* inverse Heusler Fe2CuAl: r2SCAN real part of the relative permittivity at 633 nm 1.3, imaginary relative permittivity (2nk) at 633 nm 15
* Sc8P3Te4S in R-3m, no. 166: r2SCAN real part of the relative permittivity at 633 nm 4.2, imaginary relative permittivity (2nk) at 633 nm 11
* La3ZnO in Cmcm, no. 63: r2SCAN+rVV10 real part of the relative permittivity at 633 nm -12, imaginary relative permittivity (2nk) at 633 nm 17
* Hf2Fe3Co in R-3m: r2SCAN real part of the relative permittivity at 633 nm 0.75, imaginary relative permittivity (2nk) at 633 nm 31
* NbFe in Pm-3m: r2SCAN real part of the relative permittivity at 633 nm 0.87, imaginary relative permittivity (2nk) at 633 nm 19
* NdGa2 in P6/mmm, no. 191: r2SCAN real part of the relative permittivity at 633 nm 11, imaginary relative permittivity (2nk) at 633 nm 8.5
* CaYAgZn in P4mm: r2SCAN real part of the relative permittivity at 633 nm -4.7, imaginary relative permittivity (2nk) at 633 nm 6.9
* Sc3RuPd2Ga3 in P-62m, no. 189: r2SCAN real part of the relative permittivity at 633 nm 6.3, imaginary relative permittivity (2nk) at 633 nm 16
* AgAu6Ga in P4/mmm, no. 123: r2SCAN real part of the relative permittivity at 633 nm -11, imaginary relative permittivity (2nk) at 633 nm 5.5
* Hf6ON2 in P-31m, no. 162: r2SCAN real part of the relative permittivity at 633 nm 7.9, imaginary relative permittivity (2nk) at 633 nm 13
* ScPd4Ga2Al in R-3m, no. 166: r2SCAN real part of the relative permittivity at 633 nm -1.8, imaginary relative permittivity (2nk) at 633 nm 12
* LaMgIr in Pnma, no. 62: r2SCAN real part of the relative permittivity at 633 nm 2.0, imaginary relative permittivity (2nk) at 633 nm 20